DFT results

Ga2Al2P3As (space group Pm) was studied in rSCAN, where its unit-cell volume (8 atoms) equals 168.6 Å³.

Yb<sub>4</sub>SiSe<sub>3</sub> (space group Pmmm, No. 47) was studied in PET-OMat-S (machine-learned potential), where its unit-cell volume equals 183.4 Å³ and its number of formula units Z equals 1.

Within PBEsol, SnGeSi (space group P3m1) is found to have a unit-cell volume (Z = 2) of 153.4 Å³.

Within r²SCAN, La<sub>3</sub>SnTe<sub>2</sub> (space group P-3m1, No. 164) is found to have a unit-cell volume of 211.0 Å³, a number of atoms in the cell of 6 and a volume per atom of 35.17 Å³.